First-principles data

Formula, Symmetry, Case, Functional, HSE06-calculated migration energy Em of H_i along the easiest route [eV]
Sr6Mn2TiGe3O18, Cmmm, "ion: H, by: interstitial, directions: 1", "a search for hops corrected in HSE06 (with a learned potential, which alone relaxed some or all structures)", 0.3